Calculated properties

compound, space group, theory, remark, result
18R-ZnS, -, Stillinger-Weber (force field), -, "cell volume V (hexagonal axes, 36 atoms) 710.9 Å³; volume per atom 19.75 Å³"
monoclinic InVO4, "C2/m, #12", r²SCAN, -, cell volume V (Z = 8) 662.9 Å³
Cu6TaVS8, P-4m2, HSE, -, conventional cell volume (16 atoms) 334.7 Å³; volume per atom 20.92 Å³
Pd5TeSe8, "Cm, #8", r²SCAN, -, unit cell volume 615.7 Å³; number of atoms in the cell 28
UAs2, "P4/nmm, #129", GGA-PBEsol, -, unit cell volume 121.0 Å³; number of atoms in the cell 6
tetragonal perovskite BaTiO3, -, vdW-DF-cx, -, cell volume V 64.16 Å³; number of atoms in the cell 5
NaHf2Cl6, "P-31m, #162", SevenNet-0 (machine-learned potential), -, volume of the unit cell 221.5 Å³; number of atoms in the cell 9
Ti4CrN4, I4/m, HSE, doubtful, unit cell volume (Z = 2) 184.5 Å³